r²SCAN run on intermetallic NbVNi6 [Pmm2, No. 25] finished: lightness (L*) = 83, CIELAB red-green coordinate a* = 0.00, b* (CIELAB color) = -3, chroma C* = 3